Calculated properties

## RuVF₈ in P2/c, No. 13
r2SCAN+U results
conventional cell volume (20 atoms): 253.6 Å³

## Ir5GaAl4 in P4/mmm
rSCAN results
conventional cell volume: 135.3 Å³
number of formula units Z: 1

## LiSr₂As in R3m, No. 160
r2SCAN+rVV10 results
conventional cell volume (hexagonal axes, 12 atoms): 390.5 Å³

## TlInSSe in P4/mmm, No. 123
GGA-PBE results
conventional cell volume: 102.2 Å³
number of atoms in the cell: 4
volume per atom: 25.55 Å³

## cubic perovskite PbSnO₃
PW91 results
conventional cell volume (5 atoms): 71.63 Å³

## Co₂V₂O₇ in C2/m, No. 12
r2SCAN+U results
conventional cell volume (22 atoms): 264.2 Å³

## Cd₂C in Fm-3m, No. 225
r²SCAN results
conventional cell volume: 197.9 Å³
number of formula units Z: 4
volume per atom: 16.49 Å³

## Mg₂Co₃Ge in R-3m, No. 166
r²SCAN results
conventional cell volume (hexagonal axes, 18 atoms): 248.6 Å³

## Na2PdH6 in P-3m1
r²SCAN results
conventional cell volume: 104.8 Å³
number of atoms in the cell: 9
volume per atom: 11.64 Å³

## TiVO₄ in I-4m2, No. 119
GGA-PBEsol results
conventional cell volume: 131.4 Å³
number of atoms in the cell: 12
volume per atom: 10.95 Å³

## V₃Mo₂Tc₃ in Pmmm, No. 47
revTPSS results
conventional cell volume (Z = 1): 111.8 Å³
volume per atom: 13.98 Å³

## Ca₂YScSe₄ in P2/m, No. 10
r²SCAN results
conventional cell volume (8 atoms): 190.7 Å³

## Ca₄Ga₂Si₅ in P2/m, No. 10
r²SCAN results
conventional cell volume: 240.5 Å³
number of atoms in the cell: 11

## MgFeAl₅ in P4/mmm, No. 123
r²SCAN results
conventional cell volume (Z = 1): 113.4 Å³
volume per atom: 16.20 Å³

## Fe2PtCu8 in C2/m
EAM (force field) results
conventional cell volume: 259.4 Å³
number of atoms in the cell: 22

## Cu2ZnSnS4 in P-42m
r²SCAN results
conventional cell volume: 158.5 Å³
number of formula units Z: 1

## Ge3Si in Pmc21
HSE results
conventional cell volume (8 atoms): 177.0 Å³

## AgInBr₄ in P2₁/c, No. 14
GGA-PBEsol results
conventional cell volume: 341.2 Å³
number of formula units Z: 2

## Lu2Ni3Zn14 in R-3m
r²SCAN results
conventional cell volume (hexagonal axes, Z = 3): 821.4 Å³
volume per atom: 14.41 Å³

## TiMoSn in I4/mmm, No. 139
r²SCAN results
conventional cell volume: 228.6 Å³
number of formula units Z: 4

## MgSnN₂ in P3m1, No. 156
PET-OMat-S+D3(BJ) (machine-learned potential) results
conventional cell volume: 56.32 Å³
number of formula units Z: 1

## TiGeO₄ in P2/c, No. 13
r²SCAN results
conventional cell volume (Z = 2): 116.2 Å³

## MnIn₂SnO₆ in R-3, No. 148
r2SCAN+U results
conventional cell volume (hexagonal axes): 391.5 Å³
number of atoms in the cell: 30

## Pb₃GeSi₂N₈ in Pm, No. 6
GGA-PBEsol results
conventional cell volume: 197.2 Å³
number of formula units Z: 1
volume per atom: 14.08 Å³

## antifluorite K₂PtCl₆
LDA results
conventional cell volume: 826.8 Å³
number of atoms in the cell: 36

## MgCo4Te2Se3 in P1
GGA-PBEsol results
conventional cell volume (10 atoms): 183.4 Å³

## MgGeO₃ in R32, No. 155
LDA results
conventional cell volume (hexagonal axes, 30 atoms): 282.4 Å³

## RbBi2 in Fd-3m
vdW-DF-cx results
conventional cell volume: 859.7 Å³
number of formula units Z: 8
volume per atom: 35.82 Å³

## Cs₂LiInI₄ in P2/m, No. 10
mBEEF results
remark: doubtful: it relaxed to a cell whose proportions differ from the given one's by over 8%
conventional cell volume (8 atoms): 392.5 Å³
volume per atom: 49.06 Å³

## Ca₂Pb₃O₈ in C2/m, No. 12
r²SCAN results
conventional cell volume: 396.8 Å³
number of formula units Z: 2

## Ag₂CdGeS₄ in Pc, No. 7
r2SCAN+rVV10 results
conventional cell volume (16 atoms): 362.7 Å³

## SeS in C2, No. 5
MACE-MPA-0+D3(BJ) (machine-learned potential) results
remark: doubtful: it relaxed to a cell whose proportions differ from the given one's by over 8%
conventional cell volume: 327.1 Å³
number of formula units Z: 6
volume per atom: 27.26 Å³